Computed values

Crystal	Space group	System	Theory	Result
güggenite (Cu₂MgO₃)	-	+6.75% shear strain between [001] and [010]	MGGAC	density of states within about 0.4 eV of the Fermi energy 0.356 states/eV per atom
Al₃La₉N₂	P-3m1	-	PBEsol	density of states within about 0.4 eV of the Fermi energy 0.902 states/eV per atom
TiHf₅C₃N₃	P3m1	neutral nitrogen vacancy (site 1 of 3), 36-atom cell	PBEsol	density of states within about 0.4 eV of the Fermi energy 0.259 states/eV per atom
Y8CTe3S3	R-3m	neutral H interstitial, 30-atom cell	GAM	density of states within about 0.4 eV of the Fermi energy 0.393 states/eV per atom
α-Ta₂C	P-3m1	-	r2SCAN	density of states within about 0.4 eV of the Fermi energy 0.245 states/eV per atom; max. Γ phonon freq. (computed cell) 683.2 1/cm
CuPt₄Se₈	R-3m	-	HSE03	density of states within about 0.4 eV of the Fermi energy 0.185 states/eV per atom
Cu₃Pd₁₃	Amm2	neutral carbon interstitial, 32-atom cell	r2SCAN	density of states within about 0.4 eV of the Fermi energy 1.107 states/eV per atom
Ir₄LaSe₈	R-3m	selenium-site phosphorus (site 1 of 2), 1 in 16	mBEEF	density of states within about 0.4 eV of the Fermi energy 0.324 states/eV per atom